strontium mercury oxide SrHgO2 [Pnma]
functional: PET-OMat-S (machine-learned potential)
unit-cell volume (16 atoms): 263.5 Å³
volume per atom: 16.47 Å³

Cu2SiSe3 [Cm]
functional: optB86b-vdW
unit cell volume: 252.1 Å³
number of formula units Z: 2

thallium lead niobium oxide TlPb2Nb3O10 [P3m1]
functional: r2SCAN
volume of the unit cell: 915.8 Å³
number of formula units Z: 4
volume per atom: 14.31 Å³

indium gallium aluminum phosphide InGaAl5P7 [R3m]
functional: HSE06
unit-cell volume (hexagonal axes, Z = 3): 890.3 Å³
volume per atom: 21.20 Å³

Cs2Li2SeS [P-1]
functional: PET-MAD-S 1.6 (machine-learned potential)
unit cell volume: 445.4 Å³
number of atoms in the cell: 12
volume per atom: 37.12 Å³

2H-CuInO2 [P63/mmc]
functional: PBEsol
unit cell volume: 109.5 Å³
number of formula units Z: 2

scandium zinc silicide ScZnSi [P-6m2]
functional: PBEsol
unit cell volume (Z = 1): 47.82 Å³

cadmium lanthanum lead oxide CdLa2PbO6 [R3]
functional: MACE-MPA-0 (machine-learned potential)
conventional cell volume (hexagonal axes): 477.1 Å³
number of formula units Z: 3
volume per atom: 15.90 Å³

tungsten(IV) oxide [Fddd]
functional: r2SCAN
unit-cell volume: 260.0 Å³
number of formula units Z: 8

hafnium titanium phosphide HfTiP [P4/nmm]
functional: HSE06
volume of the conventional unit cell: 95.47 Å³
number of atoms in the cell: 6
volume per atom: 15.91 Å³

Ag2ClI [P4mm]
functional: GFN1-xTB (tight binding)
volume of the conventional unit cell: 103.7 Å³
number of formula units Z: 1

NiAs-type platinum monobismuthide [P6_3/mmc]
functional: CHGNet 0.3.0 (machine-learned potential)
volume of the conventional unit cell (4 atoms): 94.32 Å³
volume per atom: 23.58 Å³

TiSi3O8 [P3m1]
functional: PBEsol
conventional cell volume (12 atoms): 225.2 Å³

Sn2SiGeS8 [C2]
functional: PBEsol
unit cell volume: 588.3 Å³
number of atoms in the cell: 24

Rh-Ir-Pd-Pt compound RhIrPdPt [R3m]
functional: r2SCAN
unit cell volume (hexagonal axes, Z = 3): 174.5 Å³

Laves phase RbBi2
functional: LDA
cell volume V: 833.2 Å³
number of atoms in the cell: 24